First-principles data

- HfNi$_{5}$ (No. 65): r2SCAN magnon bandwidth W 374 meV
- Sr$_{2}$PtScO$_{6}$ (No. 225): r2SCAN magnon bandwidth W 115 meV
- Eu$_{2}$LuNbO$_{6}$ (No. 14): r2SCAN+U magnon bandwidth W 0.62 meV
- Y2MnPt3Si4 (P-4m2): r2SCAN magnon bandwidth W 109 meV
- EuScSb (No. 139): r2SCAN+U magnon bandwidth W 23 meV